Calculated properties

| compound | functional | remark | result |
|---|---|---|---|
| Fm-3m Au(110) on Pbcn Rh2O3(001) | r²SCAN+rVV10 | this method failed a lab check: work of separation | work of separation 1.92 J/m2 |
| orthorhombic CaTi2O4 (001)/cubic Ar (110) | r²SCAN+rVV10 | this method failed a lab check: work of separation | work of separation 0.16 J/m2 |
| orthorhombic Ti3B4 (001)/hexagonal WS2 (0001) | r²SCAN+rVV10 | this method failed a lab check: work of separation | work of separation 1.20 J/m2 |
| cubic InSb (100)/cubic PbS (100) | r²SCAN+rVV10 | - | work of separation 0.49 J/m2; d_min (film–substrate) 2.66 Å |
| hexagonal TiB2 (10-11)/fcc Cu (110) | r²SCAN+rVV10 | - | work of separation 3.12 J/m2; d_min (film–substrate) 2.07 Å; contact potential difference Φ(TiB2) − Φ(Cu) 0.126 eV |
| hexagonal WS2 (0001)/6H SiC (0001)B | r²SCAN+rVV10 | - | work of separation 0.642 J/m2; d_min (film–substrate) 2.30 Å; potential step due to the interface dipole -0.342 eV |
| cubic Fe (110)/tetragonal CoPt (101) | r²SCAN+rVV10 | - | work of separation 5.11 J/m2; d_min (film–substrate) 2.43 Å; contact potential difference Φ(Fe) − Φ(CoPt) 0.000924 eV |
| orthorhombic Y3TaO7 (110)/zircon GdVO4 (100) | r²SCAN+rVV10 | - | work of separation 1.48 J/m2; d_min (film–substrate) 2.30 Å; potential step due to the interface dipole -0.724 eV |
| Pnma IrGe(001) on Fm-3m Cu(100) | r²SCAN+rVV10 | - | work of separation 2.79 J/m2; d_min (film–substrate) 2.25 Å; contact potential difference Φ(IrGe) − Φ(Cu) 0.0587 eV |
| hexagonal MoSe2 (0001)/B1 LiF (100) | r²SCAN+rVV10 | - | work of separation 0.294 J/m2; d_min (film–substrate) 3.09 Å; potential step due to the interface dipole 0.432 eV |
| tetragonal BaCu2O2 (112)/β-SiB3 (010) | r²SCAN+rVV10 | - | work of separation 2.97 J/m2; d_min (film–substrate) 1.53 Å; potential step due to the interface dipole -1.63 eV |
| face-centered cubic Pd (110)/tetragonal LuVO4 (100) | r²SCAN+rVV10 | this method failed a lab check: work of separation | work of separation 1.02 J/m2 |
| cubic BAs (110)/cubic CdTe (110) | r²SCAN+rVV10 | - | work of separation 0.595 J/m2; d_min (film–substrate) 2.40 Å; potential step due to the interface dipole 0.775 eV |
| orthorhombic Ag2SiO3 (010)/hexagonal BN (0001) | r²SCAN+rVV10 | - | work of separation 0.30 J/m2; d_min (film–substrate) 1.63 Å; potential step due to the interface dipole -0.39 eV |
| columbite-type CaNb2O6 (100)/cuprite Cu2O (111) | r²SCAN+rVV10 | - | work of separation 0.993 J/m2; d_min (film–substrate) 1.90 Å; potential step due to the interface dipole -3.35 eV |
| cubic Nb3Pt (111)/trigonal BiPO4 (0001) | r²SCAN+rVV10 | this method failed a lab check: work of separation | work of separation 2.53 J/m2 |
| Ru (0001) in contact with MoB (112) | r²SCAN+rVV10 | - | work of separation 4.73 J/m2; W_ad (capped at 2γ_metal) 4.73 J/m2; contact angle (CA) 63 degrees; interface distance d_int 1.75 Å |
| tetragonal CdZnTe2 (100) [zincblende (110)]/C54 RuAl2 (111), coincidence cell 2 | r²SCAN+rVV10 | - | work of separation 1.19 J/m2; d_min (film–substrate) 2.54 Å; potential step due to the interface dipole 0.493 eV |
| monoclinic Zn3Mo2O9 (101)/orthorhombic PtO2 (110), coincidence cell 2 | r²SCAN+rVV10 | - | work of separation 1.42 J/m2; d_min (film–substrate) 1.90 Å; potential step due to the interface dipole -0.850 eV |
| scheelite-type SrZnF4 (101)/hexagonal BeO (10-10) | r²SCAN+rVV10 | - | work of separation 1.44 J/m2; d_min (film–substrate) 1.58 Å; potential step due to the interface dipole -0.773 eV |
| tetragonal Ba3SiO5 (110)/orthorhombic OsP2 (001) | r²SCAN+rVV10 | - | work of separation 1.53 J/m2; d_min (film–substrate) 1.64 Å; potential step due to the interface dipole -3.34 eV |
| cubic NaF (100)/half-Heusler TmNiSb (100) | r²SCAN+rVV10 | - | work of separation 0.497 J/m2; d_min (film–substrate) 2.37 Å; potential step due to the interface dipole -2.49 eV |
| hexagonal BaAg5 (0001)/cubic Pd3Sn (111) | r²SCAN+rVV10 | - | work of separation 2.38 J/m2; d_min (film–substrate) 2.79 Å; contact potential difference Φ(BaAg5) − Φ(Pd3Sn) -0.516 eV |
| 3C-Ag (111)/cubic ZnS (111)A | r²SCAN+rVV10 | this method failed a lab check: work of separation | work of separation 0.840 J/m2 |